DFT results

r2SCAN-L run on ScInAg2Se3S (#1) (remark: doubtful) finished: hole mass (harmonic mean over directions) = 0.851 m_e